{"formula": "Sb3GaSeS3Te2", "sg": "Cm, No. 8", "xc": "HSE06@PBE", "theoretical band gap [eV]": 0.74}
{"formula": "WSeBr4", "sg": "P21", "xc": "HSE", "theoretical band gap [eV]": 2.02}
{"formula": "titanium tantalum carbide TiTa2C3", "sg": "P-3m1, No. 164", "xc": "GGA-PBE", "theoretical band gap [eV]": 0.00}
{"formula": "Sn5Si7", "sg": "Cm", "case": "+2% biaxial strain in the (001) plane, other dimensions held", "xc": "r²SCAN", "remark": "doubtful: the gap is so narrow that the bands may be crossed or inverted", "theoretical band gap [eV]": 0.03}
{"formula": "intermetallic LiYRuRh3", "sg": "P63mc, No. 186", "xc": "r²SCAN", "theoretical band gap [eV]": 0.00}
{"formula": "LiAgPo", "sg": "F-43m, No. 216", "xc": "HSE", "theoretical band gap [eV]": 0.46}
{"formula": "Cs2NaSbCl6 double perovskite", "xc": "HSE", "theoretical band gap [eV]": 3.90}
{"formula": "scandium gallium nitride Sc2GaN3", "sg": "P-3m1, No. 164", "case": "in the Sc2InN3 lattice", "xc": "DFT-LDA", "theoretical band gap [eV]": 0.77}